DFT results

At the DFT (r2SCAN) level, Hf_Ni in fcc Ni (1 in every 27 substituted) (remark: doubtful) shows a total spin moment per cell of 16.82 Bohr magnetons. According to r2SCAN+D3(BJ)-ATM, Au_Mg (site 2 of 2) in Mg₃Zn₅O₈ (Fmm2, orthorhombic) (1 in every 6 substituted) has a total spin moment per cell of 1 Bohr magnetons and a largest atomic spin magnetic moment of 0.453 Bohr magnetons. According to TASK, Ag_Zn in orthorhombic perovskite ZnGeO₃ (1 in every 8 substituted) has a total spin moment per cell of 1 Bohr magnetons and a largest atomic spin magnetic moment of 0.464 Bohr magnetons. According to DFT (PBEsol), Al_C in MgSnC₂O₆ (R3̄, rhombohedral) (1 in every 14 substituted) has a total spin moment per cell of 1 Bohr magnetons and a largest atomic spin magnetic moment of 0.062 Bohr magnetons. According to DFT (LDA), Ga_As⁰ in GaAl₄P₄As (R3m, rhombohedral) (70-atom supercell) has a total spin moment per cell of 0.000 Bohr magnetons and a largest atomic spin magnetic moment of 0.000 Bohr magnetons. According to HISS, V_Sr⁰ in SrInGeH (P3m1, trigonal) (36-atom supercell) (remark: doubtful) has a total spin moment per cell of 2 Bohr magnetons. According to hybrid DFT (HSE06), V_Al⁰ (site 2 of 2) in Ga₄Al₂PAs₅ (Pm, monoclinic) (24-atom supercell) (remark: doubtful) has a total spin moment per cell of 0.250 Bohr magnetons and a largest atomic spin magnetic moment of 0.078 Bohr magnetons. At the DFT (PBEsol) level, Ge_Ta in ZrTaN₃ (Pnma, orthorhombic) (1 in every 8 substituted) shows a total spin moment per cell of 0.953 Bohr magnetons and a largest atomic spin magnetic moment of 0.417 Bohr magnetons. At the hybrid DFT (HSE06) level, Y_Sc in ScCu₂O₄ (C2/c, monoclinic) (1 in every 4 substituted) shows a total spin moment per cell of 4 Bohr magnetons and a largest atomic spin magnetic moment of 0.701 Bohr magnetons. According to r2SCAN+rVV10, V_Rb⁰ in Rb₂MnHgCl₆ (R3̄, rhombohedral) (30-atom supercell) (remark: not the ground state) has a total spin moment per cell of 14 Bohr magnetons and a largest atomic spin magnetic moment of 4.374 Bohr magnetons. At the DFT (PBEsol) level, Mo_Y in Y₃ScO₆ (R3̄, rhombohedral) (1 in every 12 substituted) shows a total spin moment per cell of 3 Bohr magnetons. According to DFT (PBEsol), Sn_Al (site 2 of 2) in InAl₂N₃ (R3, rhombohedral) (1 in every 8 substituted) (remark: doubtful) has a total spin moment per cell of 0.097 Bohr magnetons and a largest atomic spin magnetic moment of 0.018 Bohr magnetons.